Simulation summary

When AgIrF$_{5}$ (space group #15) is calculated with r2SCAN shifted to the HSE06 gap, the calculated optical absorption onset relative to E$_{g}$ is 0.05 eV, the direct absorption onset at α = 10 μm⁻¹ is 2.18 eV and the maximum theoretical PV efficiency for a 0.5-micrometer-thick absorber (direct absorption only) is 22.1 %.
We ran r2SCAN meta-GGA on the (100) surface of Y$_{3}$Rh (space group #62) (top layer 2 Y, then Rh) and found that its work function is 2.80 eV.
We ran r2SCAN with spin–orbit coupling on RbHg$_{2}$InS$_{4}$ (space group #23) and found that its E$_{g}$ (r2SCAN+SOC) is 2.05 eV.
When Rb$_{2}$NaAuO (space group #123) is calculated with SOGGA11 (remark: doubtful), the reciprocal of the direction-averaged inverse hole effective mass is 3.130 m_e.
We ran HSE06 hybrid DFT on MgGaAlO$_{4}$ (space group #74) and found that its calculated direct band gap is 5.30 eV and its bandgap calculated with spin–orbit coupling (SOC) is 5.29 eV.
When InSb/InAsSb (Sb fraction 0.875) on a (001) InAs$_{0.25}$Sb$_{0.75}$ substrate is calculated with HSE06 with spin–orbit coupling (remark: a layer has next to no gap), the conduction band offset (InAs$_{0.125}$Sb$_{0.875}$ relative to InSb) is -0.181 eV, the valence band offset (InSb relative to InAs$_{0.125}$Sb$_{0.875}$) is 0.075 eV, the calculated bandgap of InSb is 0.106 eV and the calculated bandgap of InAs$_{0.125}$Sb$_{0.875}$ is 0.000 eV.
We ran HSE06 hybrid DFT on Ru$_{3}$Zn$_{2}$Si (space group #65) (using the Ru$_{3}$Al$_{2}$Si cell parameters) and found that its lowest zone-centre optic mode frequency (negative when imaginary) is 59.85 1/cm.
We ran r2SCAN meta-GGA on Mg$_{2}$ZnSb$_{2}$ (space group #72) (at a temperature of 300 K) and found that its phonon frequency below which 50% of the heat is carried for a grain size of 100 nm is 43 1/cm and its phonon frequency below which 90% of the heat is carried for a grain size of 100 nm is 101 1/cm.